DFT results

formula; space group; functional; remark; result
BaPoO3; R-3c; r2SCAN; -; "unit cell volume (hexagonal axes) 510.0 Å³; number of formula units Z 6"
Hf-Pt-Zn-Hg compound Hf2Pt2ZnHg; C2/m; PBEsol; -; "conventional cell volume 210.9 Å³; number of atoms in the cell 12"
Ru2RhAl; P2/m; optB86b-vdW; -; "volume of the unit cell 54.77 Å³; number of atoms in the cell 4"
Th-In compound Th2In; I4/mcm; r2SCAN+D3(BJ)-ATM; -; unit cell volume (12 atoms) 364.9 Å³
barium strontium rhodium oxide (BaSr2RhO5); Immm; PBEsol; doubtful; cell volume (Z = 2) 264.5 Å³
gallium scandium nitride (GaScN2); R3m; MS2; doubtful: the cell isn't fully relaxed; "cell volume (hexagonal axes) 155.9 Å³; number of formula units Z 3"
zinc manganese nitride (Zn2Mn2N); Cmmm; PBE; -; "unit-cell volume 132.1 Å³; number of atoms in the cell 10"
P1 Rh1 Sb1; P21/c; r2SCAN; -; volume of the conventional unit cell (Z = 4) 222.0 Å³
Ta2Nb9; C2/m; PET-OMAD-S (machine-learned potential); -; unit cell volume (Z = 2) 386.4 Å³
Ta-Re compound TaRe; Cmmm; PBE; -; "volume of the conventional unit cell 65.17 Å³; number of atoms in the cell 4"
B1 C4 Ga3 K4; Imm2; SevenNet-l3i5 (machine-learned potential); doubtful: it relaxed to a cell whose proportions differ from the given one's by over 8%; "volume of the unit cell (Z = 2) 422.1 Å³; volume per atom 17.59 Å³"
zinc gallium sulfide (ZnGa2S4); Fd-3m; r2SCAN; -; cell volume V (56 atoms) 1041 Å³